Computed values

When β-Al0.5In0.25Ga1.25O3/β-Ga2O3, pseudomorphic on β-Ga2O3(010) is calculated with a dielectric-dependent hybrid with spin–orbit coupling (remark: this method failed a lab check: barrier for holes), the VBO (β-Al0.5In0.25Ga1.25O3 relative to β-Ga2O3) is 0.0993 eV.
When In0.0625Ga0.9375As0.8125P0.1875/germanium, pseudomorphic on GaAs(110) is calculated with HSE06 with spin–orbit coupling, the VBO (In0.0625Ga0.9375As0.8125P0.1875 relative to Ge) is -0.638 eV, the theoretical energy gap of In0.0625Ga0.9375As0.8125P0.1875 is 1.39 eV and the theoretical energy gap of Ge is 0.711 eV.
We ran a dielectric-dependent hybrid with spin–orbit coupling on LaScO3/PbZrO3 on PbSnO3(001) and found that its VBO (LaScO3 relative to PbZrO3) is -0.851 eV, its theoretical energy gap of LaScO3 is 6.150 eV and its theoretical energy gap of PbZrO3 is 3.475 eV.
When zinc oxide/Mg0.125Cd0.1875Zn0.6875O, pseudomorphic on ZnO(0001) is calculated with HSE06 with spin–orbit coupling (remark: this method failed a lab check: barrier for holes), the VBO (ZnO relative to Mg0.125Cd0.1875Zn0.6875O) is 0.0681 eV.
We ran a dielectric-dependent hybrid with spin–orbit coupling on lead metastannate/La0.5Bi0.5Al0.75Sc0.25O3, pseudomorphic on GdScO3(001) and found that its VBO (PbSnO3 relative to La0.5Bi0.5Al0.75Sc0.25O3) is 0.165 eV, its theoretical energy gap of PbSnO3 is 3.220 eV and its theoretical energy gap of La0.5Bi0.5Al0.75Sc0.25O3 is 4.354 eV.
When BaZr0.25Ge0.75O3/K0.5Na0.5Ta0.25Nb0.75O3 on K0.5Na0.5Ta0.25Nb0.75O3(001) is calculated with a dielectric-dependent hybrid with spin–orbit coupling, the VBO (BaZr0.25Ge0.75O3 relative to K0.5Na0.5Ta0.25Nb0.75O3) is 0.282 eV, the theoretical energy gap of BaZr0.25Ge0.75O3 is 3.911 eV and the theoretical energy gap of K0.5Na0.5Ta0.25Nb0.75O3 is 3.202 eV.
We ran a dielectric-dependent hybrid with spin–orbit coupling on potassium tantalate/silver tantalate, pseudomorphic on SrTi0.75Ge0.25O3(001) and found that its VBO (KTaO3 relative to AgTaO3) is -0.845 eV, its theoretical energy gap of KTaO3 is 3.87 eV and its theoretical energy gap of AgTaO3 is 3.24 eV.
We ran a dielectric-dependent hybrid with spin–orbit coupling on SrHf0.25Sn0.75O3/Sr0.5Ca0.5ZrO3, pseudomorphic on Sr0.5Ca0.5ZrO3(001) and found that its VBO (SrHf0.25Sn0.75O3 relative to Sr0.5Ca0.5ZrO3) is -0.0792 eV, its theoretical energy gap of SrHf0.25Sn0.75O3 is 5.26 eV and its theoretical energy gap of Sr0.5Ca0.5ZrO3 is 6.00 eV.
We ran HSE06 with spin–orbit coupling on GaSb/Zn0.6875Mg0.3125Te on GaSb(110) and found that its VBO (GaSb relative to Zn0.6875Mg0.3125Te) is 0.963 eV, its theoretical energy gap of GaSb is 0.593 eV and its theoretical energy gap of Zn0.6875Mg0.3125Te is 2.213 eV.
We ran a dielectric-dependent hybrid with spin–orbit coupling on sodium tantalate/potassium tantalate, pseudomorphic on SrTiO3(001) and found that its VBO (NaTaO3 relative to KTaO3) is -0.120 eV, its theoretical energy gap of NaTaO3 is 4.45 eV and its theoretical energy gap of KTaO3 is 3.85 eV.